Simulation summary

[r2SCAN meta-GGA] MgHgZn2Se4 in I-42m: lowest optical phonon frequency at Γ (imaginary shown as negative) = 42.27 1/cm, mean κ_lat (T = 300 K) = 2.776 W/(m K), κ_lat ⊥ c at room temperature = 2.957 W/(m K), phonon thermal conductivity along the c-axis at room temperature = 2.414 W/(m K), direction-averaged lattice contribution to the thermal conductivity at room temperature with every element isotopically pure = 2.830 W/(m K)
[r2SCAN meta-GGA] Ti3Nb3Pt2 in R32: mean Bader atomic volume of titanium = 10.7 Å³, mean Bader atomic volume of niobium = 16.6 Å³, mean Bader atomic volume of platinum = 25.3 Å³
[HISS] Ti3V2N4 in C2/m, at 12 GPa: calculated band-gap energy = 0.00 eV
[r²SCAN with HSE06 band edges] arsenopyrite iron sulfarsenide, sulfur vacancy (V_{S}): zero-phonon line for electron capture in charge state +1 = 0.68 eV, reorganisation energy λ for electron capture by a centre of charge +1 = 0.12 eV, average vibrational quantum for electron capture by a centre of charge +1 = 27 meV, lower bound to the Huang-Rhys S factor for electron capture at a centre in charge state +1 = 4.3, classical activation energy for non-radiative electron capture by a centre of charge +1 = 0.69 eV, PL band maximum ħω_max for radiative capture of a CBM electron in charge state +1 = 0.56 eV
[r2SCAN meta-GGA] Sc2NbN3 in I4/mmm, (110) slab: WF = 2.30 eV
[r2SCAN meta-GGA] Sr2Pt4Ga3As in P-4m2: imaginary dielectric function ε_2 (interband only) at 3 eV = 7.4, imaginary dielectric function ε_2 (interband only) at 5 eV = 5.0
[r2SCAN meta-GGA] Y4SiSe2S in P2/m: T_c using a Morel–Anderson pseudopotential μ* of 0.10 = 0.10 K, T_c using a Morel–Anderson pseudopotential μ* of 0.16 = 0.00 K
[r2SCAN meta-GGA] CdAl4As4S in Cm, temperature: 300, grain: 20: κ_L along c at room temperature (r2SCAN-BTE) = 10.36 W/(m K)